First-principles data

[r2SCAN0] BaSr2Pb3Se6 (space group C2/m, monoclinic): mean atomic volume = 31 Å³/atom
[r2SCAN+U] Ba2CuRuO6 (space group I4/mmm, tetragonal): 5d-projected local density of states at the Fermi level per eV per barium atom = 0.096, 3d-projected local density of states at the Fermi level per eV per copper atom = 0.036, 4d-projected local density of states at the Fermi level per eV per ruthenium atom = 1.87, 2p-projected local density of states at the Fermi level per eV per oxygen atom = 0.47
[r2SCAN+rVV10] Fm-3m Au(100) on P-62m SrAs(10-10), fit 2 (remark: this method failed a lab check: work of separation): ideal work of separation (W_sep) = 1.76 J/m^2
[r²SCAN] Na5OsO6 (space group C2/m, monoclinic), absolute temperature 300 K: phonon frequency below which 50% of the heat is carried for a grain size of 100 nm = 89 cm-1, phonon frequency below which 90% of the heat is carried for a grain size of 100 nm = 523 cm-1